{"formula": "triclinic Cu₃Ni₃Ru₃Nb₂Ta", "sg": "P-1, no. 2", "xc": "HSE12s", "cell volume [Å³]": 156.8, "number of atoms in the cell": 12}
{"formula": "Si5C", "sg": "I-4m2", "xc": "DFT (PBEsol)", "cell volume V (Z = 2) [Å³]": 196.0, "volume per atom [Å³]": 16.33}
{"formula": "monoclinic AuLi₃K₂O₄", "sg": "C2/m, no. 12", "xc": "r2SCAN meta-GGA", "unit cell volume [Å³]": 256.8, "number of formula units Z": 2}
{"formula": "tetragonal CrAgNaO₄", "sg": "I-4, no. 82", "xc": "DFT (PBEsol)", "unit cell volume (Z = 2) [Å³]": 238.5, "volume per atom [Å³]": 17.04}
{"formula": "TiCuNiGa", "sg": "F-43m", "xc": "LAK", "conventional cell volume [Å³]": 213.6, "number of atoms in the cell": 16, "volume per atom [Å³]": 13.35}
{"formula": "tetragonal AlRhRuNb", "sg": "P4mm, no. 99", "xc": "DFT (PBEsol)", "cell volume V [Å³]": 57.37, "number of formula units Z": 1}
{"formula": "B2 AgY", "xc": "DFT-LDA", "unit cell volume (Z = 1) [Å³]": 44.21}
{"formula": "trigonal Al₃NiCo₂", "sg": "P-3m1, no. 164", "xc": "r2SCAN meta-GGA", "conventional cell volume (Z = 1) [Å³]": 69.48, "volume per atom [Å³]": 11.58}
{"formula": "Ca4SnAs", "sg": "I4mm", "xc": "DFT (PBEsol)", "unit-cell volume (12 atoms) [Å³]": 345.0, "volume per atom [Å³]": 28.75}
{"formula": "Ba6ZrTe3Se5", "sg": "Fmm2", "xc": "r2SCAN meta-GGA", "unit cell volume [Å³]": 2384, "number of atoms in the cell": 60}
{"formula": "alpha-copper(II) orthovanadate", "sg": "P-1, no. 2", "xc": "r²SCAN+U", "unit cell volume [Å³]": 155.1, "number of atoms in the cell": 13}
{"formula": "La3Zn2Ge2", "sg": "Immm", "xc": "r2SCAN meta-GGA", "unit cell volume [Å³]": 357.1, "number of formula units Z": 2, "volume per atom [Å³]": 25.51}
{"formula": "HfMo3", "sg": "P4/mmm", "xc": "HSE06 hybrid DFT", "unit cell volume [Å³]": 66.03, "number of atoms in the cell": 4, "volume per atom [Å³]": 16.51}
{"formula": "monoclinic In₂Mg₂BaN₄", "sg": "C2/m, no. 12", "xc": "r2SCAN meta-GGA", "conventional cell volume [Å³]": 274.9, "number of atoms in the cell": 18, "volume per atom [Å³]": 15.27}
{"formula": "monoclinic ordered Mg₀.₅Cd₀.₅S₀.₂₅Te₀.₇₅", "sg": "Cm, no. 8", "xc": "HSE06 hybrid DFT", "unit cell volume [Å³]": 504.9, "number of atoms in the cell": 16}
{"formula": "tetragonal In₈AuAg₃", "sg": "P422, no. 89", "xc": "HSE06 hybrid DFT", "unit-cell volume [Å³]": 271.3, "number of formula units Z": 1}